Simulation summary

Task: estimate the DFT (r2SCAN) result for AuAgNi (P4/nmm).
Answer: cell volume per atom 15 Å3/atom

Q: What does hybrid DFT (HSE06) give for WHf$_{2}$Si$_{2}$Ge (Cmmm)?
A: The cell volume per atom is 17 Å3/atom.